r²SCAN shifted to the HSE06 gap gives Cs2As2OF10 (space group P21/m) an index of refraction along b at a wavelength of 589 nm of 1.45, a n(589 nm) at 3° from the a axis of 1.45 and a n (λ = 589 nm, E nearly ⊥ ab) of 1.46. r²SCAN+rVV10 shifted to the HSE06 gap gives tetragonal BiSr₄AsO (space group No. 107) a refractive index at 589 nm (E ⊥ c) of 3.36 and a RI at 589 nm (along c) of 3.11.